r²SCAN predicts that hexagonal Rb2GeSi3O9 (P63/m) (at 300 K) has a median mean free path of heat-carrying phonons of 31 nm, a median speed of heat-carrying phonons of 3.0 km s⁻¹ and a median phonon scattering time for heat-carrying modes of 9.2 ps.

r²SCAN gives orthorhombic TiV2RuN2 (Imm2) a bulk resistivity at room temperature of 83.8 μΩ-cm.

r2SCAN+U shifted to the HSE06 gap gives triclinic Sm2Co(SO4)2(TeO3)2 (P-1) (remark: 4f levels left out) an energy at which direct absorption first reaches 1 per micrometre of 5.13 eV, a computed energy difference ΔE (absorption onset minus band gap) of 0.45 eV, an energy at which direct absorption first reaches 10 per micrometre of 5.97 eV, an absorption coefficient at 589 nm from direct transitions of 0.00 per μm and an ideal solar cell efficiency for a 0.5 μm thick absorber with direct absorption only of 0.0 %.

r²SCAN gives rhombohedral potassium magnesium carbonate (R-3m) an abs(C_Q) for O of 8.17 MHz and a highest ν_NQR(O) of 2.18 MHz.